Computed values

Q: What does MACE-MPA-0 (machine-learned potential) give for VFe2PdPt5 (Fmm2)?
A: The unit-cell volume is 523.2 Å³ and the number of atoms in the cell is 36.